When IrLaBaLiO6 (space group #216) is calculated with r²SCAN (remark: the crystal is unstable), the energy to give off O2 is 1.04 eV per molecule.